DFT results

1. orthorhombic Cs₄Ni₃F₁₀ (Cmce, #64): r2SCAN+U and HSE06 high-frequency dielectric constant 2.33, ionic dielectric constant 4.39, refr. index 1.53, birefringence Δn 0.001, below-gap reflectance 0.043, αel 22.4 Å³ per formula unit
2. rhombohedral ordered AlP₀.₇₅As₀.₂₅ (R3m, #160): PET-OMAD-S+D3(BJ) (machine-learned potential) G_VRH 40.28 GPa, VRH Young's modulus 104.1 GPa, elastic modulus C11 146.3 GPa, elastic modulus C12 57.33 GPa, elastic modulus C13 46.97 GPa, elastic modulus C33 155.3 GPa
3. monoclinic Ba₃RhZn₃ (C2/m, #12), neutral Zn monovacancy (V(Zn)): r²SCAN M_tot(with vacancy) − M_tot(pristine) 0.14 μ_B
4. monoclinic PdGa₂I₈ (C2/m, #12): r2SCAN+rVV10 compression modulus 10 GPa